NiU₃O₁₀ (nickel uranium oxide) (space group P1̄) / r2SCAN+U and HSE06 / highest polar longitudinal optical phonon frequency 925 cm^-1
C₂H₂₀GaNO₁₄S₂ (space group P2₁) / r2SCAN+rVV10 / Ga 4p orbital occupancy per atom 0.8 / barycentre of the filled part of the Ga 4p band referenced to the valence band edge Ev -5.18 eV / C 2p orbital occupancy per atom 3.2 / barycentre of the filled part of the C 2p band referenced to the valence band edge Ev -4.03 eV / O 2p orbital occupancy per atom 4.9 / barycentre of the filled part of the O 2p band referenced to the valence band edge Ev -3.36 eV
Sr₂YbMoO₆ (strontium ytterbium molybdenum oxide) (space group P2₁/c) / r2SCAN+U / E_above_hull 0.0 meV per atom / mass density 6.56 g/cc
amorphous Dy0.8Be0.2O1.4 on 4H-SiC / r2SCAN with hybrid band edges (remark: a learned potential made the glass; 4f levels left out) / valence-band edge of 4H-SiC above that of Dy₀.₈Be₀.₂O₁.₄ 2.287 eV